Calculated properties

When CaCd₂Sb₂(0001) covered by CaI₂(0001) is calculated with r²SCAN+rVV10, the work of separation is 0.249 J m-2, the shortest nearest-neighbor distance across the interface is 3.34 Å and the potential step due to the interface dipole is -0.831 eV. When VB₂(10-11) covered by Cr₂AlC(0001) is calculated with r²SCAN+rVV10, the work of separation is 4.82 J m-2, the shortest nearest-neighbor distance across the interface is 2.02 Å and the Φ(Cr₂AlC) − Φ(VB₂) is 0.02 eV. When MgTe₂(110) covered by Cu₂SiS₃(010) is calculated with r²SCAN+rVV10, the work of separation is 0.399 J m-2, the shortest nearest-neighbor distance across the interface is 2.51 Å and the potential step due to the interface dipole is 0.310 eV. When Fm-3m ScN(100) on I-42d CuAlS2(101) is calculated with r²SCAN+rVV10, the work of separation is 0.84 J m-2, the shortest nearest-neighbor distance across the interface is 1.93 Å and the potential step due to the interface dipole is -1.11 eV. We ran r²SCAN+rVV10 on Cu₃Au(110) covered by TaC(100) and found that its work of separation is 2.32 J m-2, its shortest nearest-neighbor distance across the interface is 1.90 Å and its Φ(TaC) − Φ(Cu₃Au) is -0.827 eV. We ran r²SCAN+rVV10 on Cu(110) covered by Ni₃N(11-21), coincidence cell 3 and found that its work of separation is 3.38 J m-2, its shortest nearest-neighbor distance across the interface is 1.97 Å and its Φ(Ni₃N) − Φ(Cu) is 0.581 eV. We ran r²SCAN+rVV10 on Sc₂C(01-11) covered by Ni₃Sn₄(100) and found that its work of separation is 3.03 J m-2, its shortest nearest-neighbor distance across the interface is 1.87 Å and its Φ(Ni₃Sn₄) − Φ(Sc₂C) is 1.05 eV. When rhombohedral InSe(0001) covered by Cu₃Ge(100) is calculated with r²SCAN+rVV10 (remark: this method failed a lab check: work of separation), the work of separation is 0.41 J m-2. When Rb₂O(110) covered by Cu₃NbSe₄(110) is calculated with r²SCAN+rVV10, the work of separation is 1.34 J m-2, the shortest nearest-neighbor distance across the interface is 1.79 Å and the potential step due to the interface dipole is 0.97 eV. When WSe₂(0001) covered by K₂MgH₄(001) is calculated with r²SCAN+rVV10, the work of separation is 0.28 J m-2, the shortest nearest-neighbor distance across the interface is 3.45 Å and the potential step due to the interface dipole is -0.54 eV. We ran r²SCAN+rVV10 on I41/amd Sn(110) on P4/nmm HfSiS(001) and found that its work of separation is 0.372 J m-2, its shortest nearest-neighbor distance across the interface is 3.13 Å and its Φ(Sn) − Φ(HfSiS) is -0.234 eV. We ran r²SCAN+rVV10 on a Ti(0001) coating on Si₂N₂O(110) (remark: this method failed its lab check) and found that its work of separation is 3.08 J m-2, its work of adhesion (lesser of the work of separation and twice the metal surface energy) is 3.08 J m-2 and its contact angle is 74 deg. We ran r²SCAN+rVV10 on I-42d CaGeN2(110) on P-3m1 Pr2O3(01-11), fit 2 and found that its work of separation is 1.39 J m-2, its shortest nearest-neighbor distance across the interface is 1.83 Å and its potential step due to the interface dipole is 0.0754 eV. When BaMg₂Sb₂(0001) covered by Nb(110), coincidence cell 2 is calculated with r²SCAN+rVV10 (remark: this method failed a lab check: work of separation), the work of separation is 1.73 J m-2. When a W(110) coating on TiC(001) is calculated with r²SCAN+rVV10, the work of separation is 4.04 J m-2, the work of adhesion (lesser of the work of separation and twice the metal surface energy) is 4.04 J m-2, the contact angle is 88 deg and the equilibrium interface separation d_eq is 1.52 Å. When P63/mmc TaS2(0001) on P42/nmc Nb4O5(201) is calculated with r²SCAN+rVV10, the work of separation is 1.74 J m-2, the shortest nearest-neighbor distance across the interface is 2.45 Å and the Φ(TaS₂) − Φ(Nb₄O₅) is 2.52 eV.